Simulation summary

Task: estimate the DFT (r2SCAN) result for Ca6PdO8 (Fm-3m) (temperature: 300 K).
Answer: ω at 50% κ_ph accumulation 79 cm⁻¹ and ω at 90% κ_ph accumulation 234 cm⁻¹

Task: estimate the r2SCAN+rVV10 result for CsLiZn12Al2 (Amm2).
Answer: magnetic moment 0.00 μ_B/atom

Experiment gives ThC (Fm-3m) a cohesive energy of 1435 kJ/mol (heats of formation). Experiment gives ThC (NaCl type, Fm-3m) a density of 10.67 g/cm³ (x-ray).
Q: What does DFT (r2SCAN) give for ThC (C2/m)?
A: The mass density is 10.26 g/cm3, the atomisation energy per atom is 7.15 eV per atom and the total DOS at the Fermi energy is 0.20 per eV per atom.

Q: What does r2SCAN+rVV10 give for ThBiSb (P4/nmm)?
A: The centre of gravity of the occupied Bi 6p states with respect to the Fermi energy is -2.80 eV, the Sb 5s orbital occupancy per atom is 1.5, the centre of gravity of the occupied Sb 5s states with respect to the Fermi energy is -8.78 eV, the Sb 5p orbital occupancy per atom is 3.6 and the centre of gravity of the occupied Sb 5p states with respect to the Fermi energy is -1.98 eV.

Task: estimate the PET-OMat-S (machine-learned potential) result for Al3P2As (I-4m2) (+1% biaxial (110) strain at constant perpendicular cell length).
Answer: strain energy 2.298 meV atom⁻¹ and average in-plane stress (tensile positive) 1.663 GPa

Task: estimate the DFT (r2SCAN) result for Sr3Co3N5 (P-1).
Answer: first-neighbor distance r(Co–N) 1.84 angstrom and first-neighbor distance r(Sr–N) 2.46 angstrom

Task: estimate the r2SCAN+rVV10 result for Cs5Au2OI (Immm).
Answer: volume per atom 43.3 A^3/atom

Task: estimate the DFT (r2SCAN) result for the (1 0 0) surface of KBi2CuS4 (Cmc21) (KBi2CuS4-terminated, with KBi2CuS4 beneath).
Answer: half the trace of the surface stress tensor (tensile positive) 0.0 N/m